First-principles data

formula	space group	theory	result
Cs3K2CeF9	P-3m1	r²SCAN shifted to the HSE06 gap	photon energy hν at the 1 per micron onset of direct absorption 4.29 eV; calculated absorption onset relative to the band gap 0.68 eV; photon energy hν at the 10 per micron onset of direct absorption 6.11 eV; α$_{dir}$(589 nm) 0.00 per μm; ideal solar cell efficiency for a 0.5 μm thick absorber with direct absorption only 0.2 %
La$_4$CoZn	F$\bar{4}$3m, No. 216	DFT (r2SCAN)	ρ$_{calc}$ 6.81 g cm⁻³
AuGeSi	Amm2, No. 38	DFT (r2SCAN)	R at λ = 450 nm 50 %; R at λ = 550 nm 42 %; R at λ = 633 nm 41 %; R at λ = 650 nm 41 %
hafnium pentatelluride (HfTe$_5$)	Cmcm, No. 63	HSE06+SOC	thermopower S (undoped, a direction, 300 K) -63 μV/K; thermopower S (undoped, a direction, 600 K) -54 μV/K; thermopower S (undoped, a direction, 900 K) -22 μV/K; intrinsic S$_{bb}$(300 K) -33 μV/K; intrinsic S$_{bb}$(600 K) -210 μV/K; intrinsic S$_{bb}$(900 K) -209 μV/K